Simulation summary

r²SCAN+U predicts that Ag$_{2}$CrO$_{2}$ in No. 164 has a magnetic moment per formula unit of 2.83 μB.
r2SCAN predicts that ScZrGe2 in Pmc21 has a magnetic moment per formula unit of 0.00 μB.
r2SCAN predicts that NbGeSb in No. 129 has a magnetic moment per formula unit of 0.00 μB.
r2SCAN gives Nd$_{2}$MgHfO$_{6}$ in No. 14 (remark: 4f moments left out) a magnetic moment per formula unit of 0.00 μB.
r2SCAN gives CaIrPtO$_{6}$ in No. 149 (remark: another spin order may be lower) a magnetic moment per formula unit of 3.00 μB.
HISS gives Sc$_{4}$Mn$_{5}$RuSn$_{2}$ in No. 12 (remark: another spin order may be lower) a magnetic moment per formula unit of 18.54 μB.
HSE06 predicts that K$_{2}$LiYF$_{6}$ in No. 225 has a magnetic moment per formula unit of 0.00 μB.
r2SCAN gives SrEuSe$_{4}$ in No. 125 a magnetic moment per formula unit of 7.00 μB.
r2SCAN gives MnBe$_{2}$P$_{2}$ in No. 164 a magnetic moment per formula unit of 0.00 μB.
r2SCAN predicts that Na3AlF6 in R-3 has a magnetic moment per formula unit of 0.00 μB.
r²SCAN+rVV10 predicts that RbTlTeBr$_{6}$ in No. 216 has a magnetic moment per formula unit of 0.00 μB.
r2SCAN predicts that Fe(OH)$_{2}$F in No. 5 has a magnetic moment per formula unit of 0.00 μB.
r2SCAN predicts that BiPd$_{2}$Te$_{3}$ in No. 4 has a magnetic moment per formula unit of 0.00 μB.
vdW-DF gives SrPbFeBiO$_{6}$ in No. 216 (remark: not the ground state; doubtful: the result may owe much to the strain of another method's geometry) a magnetic moment per formula unit of 2.94 μB.
PBEsol gives Zr$_{3}$O in No. 166 a magnetic moment per formula unit of 0.00 μB.
r²SCAN+rVV10 gives Sb3AsS6 in Pmc21 a magnetic moment per formula unit of 0.00 μB.
r2SCAN predicts that Mg$_{2}$InGa in No. 225 has a magnetic moment per formula unit of 0.00 μB.
r2SCAN gives Tl$_{2}$Se in No. 166 a magnetic moment per formula unit of 0.00 μB.
r2SCAN predicts that Ir$_{2}$VAl in No. 225 (remark: other calculations of this phase find no net moment) has a magnetic moment per formula unit of 1.99 μB.
r²SCAN+rVV10 predicts that Y3SeI2 in R-3m has a magnetic moment per formula unit of 0.00 μB.
r2SCAN predicts that HfPdGe in No. 216 has a magnetic moment per formula unit of 0.00 μB.
r2SCAN predicts that Ca$_{2}$Ir$_{3}$Si in No. 166 has a magnetic moment per formula unit of 0.00 μB.
r2SCAN gives KMnFeTe3 in Cmcm a magnetic moment per formula unit of 0.00 μB.
r2SCAN predicts that HfIr6InB in F-43m has a magnetic moment per formula unit of 0.00 μB.
PBEsol gives WMoCo$_{3}$Al$_{3}$ in No. 25 (remark: doubtful: it relaxed to a cell whose proportions differ from the given one's by over 8%; another spin order may be lower) a magnetic moment per formula unit of 1.06 μB.
PBEsol predicts that CaMgPb$_{2}$ in No. 225 has a magnetic moment per formula unit of 0.00 μB.
HSE06 gives HfO$_{2}$ in No. 215 a magnetic moment per formula unit of 0.00 μB.
r2SCAN predicts that Pt$_{3}$Ni$_{4}$ in No. 146 has a magnetic moment per formula unit of 4.45 μB.
MGGAC gives CoCrF$_{6}$ in No. 148 a magnetic moment per formula unit of 1.00 μB.
r2SCAN predicts that rhombohedral LaCrO3 has a magnetic moment per formula unit of 0.00 μB.
r²SCAN+rVV10 predicts that Rb$_{4}$Tl$_{4}$CaO$_{5}$ in No. 12 has a magnetic moment per formula unit of 0.00 μB.
PBE+U gives Ba$_{2}$Eu$_{3}$Si$_{7}$ in No. 189 a magnetic moment per formula unit of 0.00 μB.